Calculated properties

| compound | symmetry | case | functional | volume [Å³ per atom] |
|---|---|---|---|---|
| tetragonal intermetallic Sc4Fe | No. 87 | ε_[001] = -1.5%, uniaxial | DFT (PBEsol) | 20.0 |
| tetragonal SrRhGeSi2 | No. 107 | - | r2SCAN+SOC | 18.7 |
| monoclinic mercury rhenium bromide Hg2ReBr8 | No. 12 | - | r2SCAN+rVV10 | 30.5 |
| hexagonal intermetallic CaLaZn10 | No. 191 | - | r2SCAN meta-GGA | 17.5 |